r²SCAN gives HZO in I4_1/a (+0.5% biaxial strain parallel to (001)) a volume of 11.2 Å^3/atom.